Calculated properties

r2SCAN+rVV10 run on triclinic ZnCN3H6I3 in P1 finished: average electron effective mass = 0.37 m_0